Calculated properties

tetragonal SiGe13 [I-4m2]
functional: PET-OMat-S (machine-learned potential)
volume of the unit cell: 662.4 Å³
number of atoms in the cell: 28

weberite-type La3TaO7
functional: DFT (r2SCAN)
unit-cell volume (Z = 4): 660.4 Å³
volume per atom: 15.01 Å³

SnAs4Se7 [P-3m1]
functional: r²SCAN+rVV10
cell volume V: 282.9 Å³
number of formula units Z: 1

monoclinic CaRuN3 (calcium ruthenium nitride) [P2/m]
functional: DFT (r2SCAN)
volume of the conventional unit cell (10 atoms): 127.0 Å³